According to DFT-PBEsol, intermetallic Na9Li6Mg (R3m) (near pair) (remark: doubtful: the cells may differ in a second way, such as a distortion that only some of them made, so their differences needn't come from the stated change) has a defect pairing energy (negative when pairing is favourable) of -0.346 eV.

According to DFT-PBEsol, a neutral palladium vacancy (V_Pd) in Cu3Au-type PbPd3 (at the Pd-rich extreme) has an E_f of 1.1 eV.

According to DFT (r2SCAN), La4MgNi (F-43m) has an electronic density of states at the Fermi level N(E_F) of 0.95 per eV per atom.

At the DD-RSH-CAM with spin-orbit coupling level, the sodium tantalum oxide NaTaO3 (R3c) shows a calculated bandgap of 5.5 eV. As measured, NaTaO3 (Pnma) has a band gap of 3.91 eV.

At the DFT (r2SCAN) level, Sr2RhPdAl4 (Amm2) shows an ω_p of 4.11 eV, a Fermi velocity v_F (rms) of 5.67 ×10⁵ m/s, a product of resistivity and mean free path of 17.6 ×10⁻¹⁶ Ω m², a lowest Drude plasma frequency of 3.18 eV, a maximum Drude plasma frequency of 4.76 eV and a ρ × λ (best axis) of 14.1 ×10⁻¹⁶ Ω m².

According to r2SCAN+rVV10, Cu2ReCl6 (R-3) has a Cu–Cl nearest-neighbor distance of 2.22 Å and a Re–Cl nearest-neighbor distance of 2.37 Å.

According to r2SCAN+U, RbCe(SO4)2·H2O (P2_1/c) has an EFG V_zz (Rb) of -4.30 ×10²¹ V/m², a Rb quadrupolar asymmetry parameter η_Q of 0.41, a Rb quadrupolar coupling magnitude of 13.9 MHz and a highest Rb NQR frequency of 7.13 MHz.

According to HSE06+D3(BJ), Sc2Si4O11 (P-1) has a calculated bandgap of 6.0 eV.